DFT results

Q: What does r²SCAN give for monoclinic Hf5 Sc1 in Cm?
A: The unscreened free-electron (Drude) plasma energy is 3.43 eV, the smallest eigenvalue of the unscreened plasma frequency tensor is 3.16 eV, the lowest plasmon frequency is 8.94 eV, the solar absorptance of an opaque sample is 43 %, the VLT (10 nm film) is 18 % and the width of the hyperbolic frequency range is 0.00 eV.

Task: estimate the optB88-vdW result for orthorhombic C2 Lu1 Ni1 in Amm2.
Answer: enthalpy of formation -0.38 eV/atom

Q: What does strained cells' levels (r2SCAN, without spin-orbit coupling) give for Sb2Te3 in Pnma (temperature: 600, bands: hse06, carriers: electrons, doping: 19)?
A: The electron deformation potential is 2.1 eV.

Q: What does Stillinger-Weber (force field) give for tetragonal ordered ZnSe0.5Te0.5 in I-42d?
A: The G_VRH is 31.98 GPa, the E_Hill is 83.96 GPa, the stiffness matrix element C11 is 106.5 GPa, the stiffness matrix element C12 is 56.72 GPa, the stiffness matrix element C13 is 59.18 GPa and the stiffness matrix element C33 is 109.5 GPa.